Simulation summary

Within r2SCAN+rVV10, Au2WSiTe5 (space group P-1) is found to have a mass density of 7.97 g/cm3, an energy relative to competing phases of 113 meV atom⁻¹, a cohesion energy of 3.72 eV atom⁻¹ and a DOS at EF of 0.04 per eV per atom.